r2SCAN gives a (10-11)-oriented surface of Ta6Zn7 (space group R-3m, no. 166) (Ta-terminated, with Zn beneath) a work function of 4.17 eV.
r2SCAN+rVV10 predicts that C11H21NO4 (space group P2_1, no. 4) has an energy separation between the two highest valence bands of 0.00 eV.
r2SCAN predicts that Mg9W12(OH)2S24Br16 (space group P3) has a magnetization M of 0.00 μB per atom.
r2SCAN predicts that HfZrSn (space group P-62m) has a volume of 22.6 Å3/atom.
PBEsol predicts that Au3AgZn4 (space group R-3m, no. 166) (pressure: 10 GPa) has a wavenumber of the lowest-lying optical phonon at the Brillouin zone centre (negative if imaginary) of 55.69 cm^-1.
HSE06 gives a gallium substitutional on silicon adjacent to lithium in an interstitial position in low quartz (silicon(IV) oxide) (remark: Ga_Si–Li_i can rearrange into a lower defect; shallow levels aren't counted) a highest thermodynamically stable charge state of 1 e.
r2SCAN+U gives Na4CuTeO6 (space group C2/c, no. 15) a volume of 11.8 Å3/atom.
r2SCAN+rVV10 with HSE06 band edges gives a nitrogen interstitial in alpha-titanium nitride bromide (in equilibrium with the competing phases the host would decompose into) (remark: further charges may be stable) a defect formation energy at mid-gap of 2.59 eV.